[r2SCAN] sodium chromium iridium sulfide Na2CrIr2S6 (C2/m): magnitude of ms(Cr) with SOC = 2.78 Bohr magnetons, magnitude of ms(Ir) with SOC = 0.11 Bohr magnetons, total spin magnetic moment with spin-orbit coupling = 2.44 μB per formula unit
[r2SCAN+rVV10] cesium holmium thulium selenide Cs2HoTmSe4 (P2/m) (remark: 4f levels left out): distance to the convex hull = 1 meV per atom, density = 6.09 g cm⁻³
[r2SCAN+rVV10] F8Ge2Si (C2/m): Ge 4s orbital occupancy per atom = 1.8, occupied Ge 4s band centre relative to the VBM = -3.46 eV, Ge 4p orbital occupancy per atom = 0.9, occupied Ge 4p band centre relative to the VBM = -3.59 eV, Si 3p orbital occupancy per atom = 0.7, occupied Si 3p band centre relative to the VBM = -5.84 eV
[r2SCAN] intermetallic La2Pt2Zn (P4/mbm): mean Bader atomic volume of lanthanum = 21.4 Å³, mean Bader atomic volume of platinum = 26.8 Å³, mean Bader atomic volume of zinc = 22.8 Å³